SnGe₂Se₃ in P2₁/m was studied in r²SCAN+rVV10, where its conduction-band mass along the layers equals 0.24 mₑ, its m*_DOS (electrons) equals 0.20 mₑ, its electron effective density of states (Nc) at 300 K equals 2.2e+18 cm⁻³, its energy separation between the two lowest conduction bands equals 0.87 eV, its effective mass of a hole (m*h) equals 0.22 mₑ and its in-plane hole mass equals 0.27 mₑ.
Within r²SCAN+rVV10, C₆H₁₈FeHgN₄S₅Sb₂ in P1̄ is found to have a conduction-band mass along the layers of 41 mₑ, a m*_DOS (electrons) of 14 mₑ, an electron effective density of states (Nc) at 300 K of 1.3e+21 cm⁻³, an energy offset of the next same-spin conduction band of 0.24 eV, a hole DOS mass mdh of 18 mₑ and a 300 K effective density of valence-band states NV of 1.9e+21 cm⁻³.
Within r²SCAN+rVV10, CaMg₅Cl₁₂ (calcium magnesium chloride) in C2/m is found to have a conduction-band mass along the layers of 0.37 mₑ, a m*_DOS (electrons) of 0.40 mₑ, an electron effective density of states (Nc) at 300 K of 6.4e+18 cm⁻³, an energy separation between the two lowest conduction bands of 0.66 eV, an effective mass of a hole (m*h) of 1.6 mₑ and an in-plane hole mass of 4.9 mₑ.